Crystal	Symmetry	Case	Theory	Remark	Result
Ba8Au5F	I-4	-	r2SCAN	-	Ba 5d contribution to N(EF) in states per eV per Ba atom 0.75; Au 5d contribution to N(EF) in states per eV per Au atom 0.023; F 2p contribution to N(EF) in states per eV per F atom 0.020
Si0.56Mg0.38Al0.06O1.59 glass	-	-	r²SCAN+rVV10	a learned potential made the glass	Cahill minimum lattice thermal conductivity at room temperature 1.2 W/m-K; κ_min (Cahill-Pohl, high-T limit) 1.4 W/m-K; longitudinal sound velocity vl 6.54 km/s; shear wave velocity 3.65 km/s
PtSe2 on PtTe2	-	-	r²SCAN+rVV10	-	interlayer binding energy 15.4 meV Å⁻²; interlayer separation 3.52 Å; interfacial dipole shift 0.187 eV
Pm-3m SrMg(110) on Pca21 ZrO2(110)	-	-	r²SCAN+rVV10	this method failed a lab check: work of separation	work of separation 1.43 J/m^2
Cs4Bi2S5	Cm, No. 8	-	r²SCAN+rVV10	-	NN Bi–S separation 2.49 Å; NN Cs–S separation 3.37 Å
Cs2IrClBr5	I4mm	-	HSE12s	doubtful	calculated bandgap energy 1.22 eV
Co4AgRu5	P4/mmm, No. 123	under uniaxial strain of +1% in the [100] direction	PBEsol	-	density of states within about 0.2 eV of the Fermi energy 1.244 states/eV per atom; spin polarization near EF -9.17 %; maximum local spin moment 0.918 μB; E_strained − E_unstrained 1.147 meV atom⁻¹; stress along the uniaxial loading direction (positive for tension) 3.147 GPa
Sc4PtCu2Al	R-3m, No. 166	neutral Cu vacancy (VCu), Cu-rich limit	r2SCAN	-	formation energy E_f 1.04 eV